First-principles data

Fe4Te7S (R3) by PET-OMat-S (machine-learned potential) → conventional cell volume (hexagonal axes) 712.3 Å³, number of formula units Z 3
TaCoNi2 (Amm2) by EAM (force field) → conventional cell volume (Z = 4) 192.0 Å³
hexagonal WSi2 (P6422) by GGA-PBE → conventional cell volume (Z = 3) 122.6 Å³, volume per atom 13.62 Å³
Cs2Na2NiPdSe4 (Pmm2) by HSE → conventional cell volume 288.1 Å³, number of atoms in the cell 10
RuNiRh (I4mm) by rev-vdW-DF2 → conventional cell volume (Z = 2) 76.60 Å³, volume per atom 12.77 Å³
La3CoGe2 (Pnma) by r²SCAN → conventional cell volume 629.3 Å³, number of atoms in the cell 24
Sr(OH)Cl·H2O (Cm) by r²SCAN → conventional cell volume 205.1 Å³, number of atoms in the cell 14
BaClI (P4/nmm) by GGA-PBEsol → conventional cell volume (6 atoms) 204.0 Å³
CdSrICl3 (R3m) by PET-OMat-S (machine-learned potential) (remark: doubtful: it relaxed to a cell whose proportions differ from the given one's by over 8%) → conventional cell volume (hexagonal axes) 641.5 Å³, number of formula units Z 3
CsNaZrO3 (Cmcm) by r2SCAN+rVV10 → conventional cell volume 414.0 Å³, number of formula units Z 4, volume per atom 17.25 Å³
cotunnite-type europous chloride by GGA-PBEsol → conventional cell volume (Z = 4) 286.1 Å³
Al2InGa5As7Sb (Pm) by GGA-PBEsol → conventional cell volume 389.3 Å³, number of formula units Z 1, volume per atom 24.33 Å³
CaIn2Bi2 (I4/mmm) by r2SCAN+rVV10 → conventional cell volume 308.4 Å³, number of formula units Z 2, volume per atom 30.84 Å³
HfScCo4Si4 (Cmmm) by GGA-PBEsol → conventional cell volume 261.9 Å³, number of atoms in the cell 20
CsSnI3 (caesium tin iodide) (Pnma) by MS2 (remark: it relaxed far from the starting structure) → conventional cell volume (20 atoms) 949.6 Å³
Ba2CaMoO6 (I4/m) by HSE → conventional cell volume 293.4 Å³, number of atoms in the cell 20